Simulation summary

CsBO₂ (No. 167), conduction-band electrons
functional: HSE06 with spin–orbit coupling
maximum power factor divided by relaxation time at 300 K: 3.0 ×10¹⁰ W/(m K² s)
maximum power factor divided by relaxation time at 600 K: 8.3 ×10¹⁰ W/(m K² s)
maximum power factor divided by relaxation time at 900 K: 15 ×10¹⁰ W/(m K² s)

CaC2O4 (Pmna), electrons
functional: HSE06 with spin–orbit coupling
maximum power factor divided by relaxation time at 300 K: 12 ×10¹⁰ W/(m K² s)
maximum power factor divided by relaxation time at 600 K: 15 ×10¹⁰ W/(m K² s)
maximum power factor divided by relaxation time at 900 K: 14 ×10¹⁰ W/(m K² s)

NaScCl4 (Pbcn), holes
functional: r2SCAN with spin–orbit coupling
remark: The holes are so heavy that they may hop rather than move in bands, which the calculation assumes
maximum power factor divided by relaxation time at 600 K: 6.5 ×10¹⁰ W/(m K² s)
maximum power factor divided by relaxation time at 900 K: 6.6 ×10¹⁰ W/(m K² s)

Cd₂As₃I (No. 15), conduction-band electrons
functional: HSE06 with spin–orbit coupling
maximum power factor divided by relaxation time at 300 K: 5.3 ×10¹⁰ W/(m K² s)
maximum power factor divided by relaxation time at 600 K: 18 ×10¹⁰ W/(m K² s)
maximum power factor divided by relaxation time at 900 K: 34 ×10¹⁰ W/(m K² s)

orthorhombic SnF₂, p-type transport
functional: HSE06 with spin–orbit coupling
maximum power factor divided by relaxation time at 300 K: 4.6 ×10¹⁰ W/(m K² s)
maximum power factor divided by relaxation time at 600 K: 13 ×10¹⁰ W/(m K² s)
maximum power factor divided by relaxation time at 900 K: 22 ×10¹⁰ W/(m K² s)

pyrite-type PtAs₂, conduction-band electrons
functional: r2SCAN with spin–orbit coupling
remark: The undoped crystal's own electrons and holes change the coefficient by 10 μV/K or more up to 10¹⁸ per cm³ at 600 K and up to 10¹⁹ at 900 K, and the second set's often at heavier doping and lower temperature too. Those values hang on the gap, and on giving electrons and holes the same relaxation time. r2SCAN usually makes a gap too narrow. HSE06 gives these bands a gap of 0.64 eV
largest ratio of power factor to scattering time at 300 K with a thermopower of at least 100 μV/K in magnitude: 5.9 ×10¹⁰ W/(m K² s)
largest ratio of power factor to scattering time at 600 K with a thermopower of at least 100 μV/K in magnitude: 23 ×10¹⁰ W/(m K² s)

wurtzite BeS, conduction-band electrons
functional: r2SCAN with spin–orbit coupling
maximum power factor divided by relaxation time at 300 K: 22 ×10¹⁰ W/(m K² s)
maximum power factor divided by relaxation time at 600 K: 65 ×10¹⁰ W/(m K² s)
maximum power factor divided by relaxation time at 900 K: 120 ×10¹⁰ W/(m K² s)

Zr₃Ni₃Sb₄ (No. 220), conduction-band electrons
functional: HSE06 with spin–orbit coupling
maximum power factor divided by relaxation time at 300 K: 4.8 ×10¹⁰ W/(m K² s)
maximum power factor divided by relaxation time at 600 K: 12 ×10¹⁰ W/(m K² s)
maximum power factor divided by relaxation time at 900 K: 19 ×10¹⁰ W/(m K² s)

Pb₂OF₂ (No. 137), conduction-band electrons
functional: r2SCAN with spin–orbit coupling
maximum power factor divided by relaxation time at 300 K: 3.3 ×10¹⁰ W/(m K² s)
maximum power factor divided by relaxation time at 600 K: 9.1 ×10¹⁰ W/(m K² s)
maximum power factor divided by relaxation time at 900 K: 16 ×10¹⁰ W/(m K² s)

Cu2CdSnSe2S2 (Fmm2), electrons
functional: HSE06 with spin–orbit coupling
maximum power factor divided by relaxation time at 300 K: 1.3 ×10¹⁰ W/(m K² s)
maximum power factor divided by relaxation time at 600 K: 3.7 ×10¹⁰ W/(m K² s)
maximum power factor divided by relaxation time at 900 K: 7.9 ×10¹⁰ W/(m K² s)

BaTa6O16 (Amm2), electrons
functional: r2SCAN with spin–orbit coupling
maximum power factor divided by relaxation time at 300 K: 11 ×10¹⁰ W/(m K² s)
maximum power factor divided by relaxation time at 600 K: 25 ×10¹⁰ W/(m K² s)
maximum power factor divided by relaxation time at 900 K: 39 ×10¹⁰ W/(m K² s)

SrCaMgAs2 (Cmc21), electrons
functional: HSE06 with spin–orbit coupling
maximum power factor divided by relaxation time at 300 K: 3.6 ×10¹⁰ W/(m K² s)
maximum power factor divided by relaxation time at 600 K: 12 ×10¹⁰ W/(m K² s)
maximum power factor divided by relaxation time at 900 K: 23 ×10¹⁰ W/(m K² s)

Ag₂AuPS₄ (No. 42), p-type transport
functional: r2SCAN with spin–orbit coupling
maximum power factor divided by relaxation time at 300 K: 11 ×10¹⁰ W/(m K² s)
maximum power factor divided by relaxation time at 600 K: 26 ×10¹⁰ W/(m K² s)
maximum power factor divided by relaxation time at 900 K: 36 ×10¹⁰ W/(m K² s)

rock-salt SrSe, p-type transport
functional: r2SCAN with spin–orbit coupling
maximum power factor divided by relaxation time at 300 K: 6.3 ×10¹⁰ W/(m K² s)
maximum power factor divided by relaxation time at 600 K: 18 ×10¹⁰ W/(m K² s)
maximum power factor divided by relaxation time at 900 K: 38 ×10¹⁰ W/(m K² s)

CaPtP (No. 26), p-type transport
functional: HSE06 with spin–orbit coupling
maximum power factor divided by relaxation time at 300 K: 2.1 ×10¹⁰ W/(m K² s)
maximum power factor divided by relaxation time at 600 K: 5.5 ×10¹⁰ W/(m K² s)
maximum power factor divided by relaxation time at 900 K: 9.5 ×10¹⁰ W/(m K² s)

PdBr2 (C2/c), electrons
functional: HSE06 with spin–orbit coupling
largest ratio of power factor to scattering time at 300 K with a thermopower of at least 100 μV/K in magnitude: 9.9 ×10¹⁰ W/(m K² s)

Mg₂OSe (No. 59), conduction-band electrons
functional: r2SCAN with spin–orbit coupling
maximum power factor divided by relaxation time at 300 K: 7.3 ×10¹⁰ W/(m K² s)
maximum power factor divided by relaxation time at 600 K: 26 ×10¹⁰ W/(m K² s)
maximum power factor divided by relaxation time at 900 K: 51 ×10¹⁰ W/(m K² s)

Sr₇W₄O₁₉ (No. 12), conduction-band electrons
functional: r2SCAN with spin–orbit coupling
maximum power factor divided by relaxation time at 300 K: 14 ×10¹⁰ W/(m K² s)
maximum power factor divided by relaxation time at 600 K: 23 ×10¹⁰ W/(m K² s)
maximum power factor divided by relaxation time at 900 K: 26 ×10¹⁰ W/(m K² s)

AgSbS (No. 62), conduction-band electrons
functional: HSE06 with spin–orbit coupling
maximum power factor divided by relaxation time at 300 K: 12 ×10¹⁰ W/(m K² s)
maximum power factor divided by relaxation time at 600 K: 25 ×10¹⁰ W/(m K² s)
maximum power factor divided by relaxation time at 900 K: 38 ×10¹⁰ W/(m K² s)

La₂ZnO₄ (No. 12), conduction-band electrons
functional: r2SCAN with spin–orbit coupling
maximum power factor divided by relaxation time at 300 K: 3.1 ×10¹⁰ W/(m K² s)
maximum power factor divided by relaxation time at 600 K: 8.3 ×10¹⁰ W/(m K² s)
maximum power factor divided by relaxation time at 900 K: 14 ×10¹⁰ W/(m K² s)

ordered Ba₁.₅Sr₀.₅SiO₄ (No. 164), p-type transport
functional: r2SCAN with spin–orbit coupling
maximum power factor divided by relaxation time at 300 K: 15 ×10¹⁰ W/(m K² s)
maximum power factor divided by relaxation time at 600 K: 20 ×10¹⁰ W/(m K² s)
maximum power factor divided by relaxation time at 900 K: 20 ×10¹⁰ W/(m K² s)

LiTlHPO₃ (No. 5), p-type transport
functional: r2SCAN with spin–orbit coupling
maximum power factor divided by relaxation time at 300 K: 25 ×10¹⁰ W/(m K² s)
maximum power factor divided by relaxation time at 600 K: 40 ×10¹⁰ W/(m K² s)
maximum power factor divided by relaxation time at 900 K: 45 ×10¹⁰ W/(m K² s)

InS (R3m), electrons
functional: HSE06 with spin–orbit coupling
maximum power factor divided by relaxation time at 600 K: 13 ×10¹⁰ W/(m K² s)
maximum power factor divided by relaxation time at 900 K: 30 ×10¹⁰ W/(m K² s)

ZnAlBS₄ (No. 82), conduction-band electrons
functional: r2SCAN with spin–orbit coupling
largest ratio of power factor to scattering time at 300 K with a thermopower of at least 100 μV/K in magnitude: 9.2 ×10¹⁰ W/(m K² s)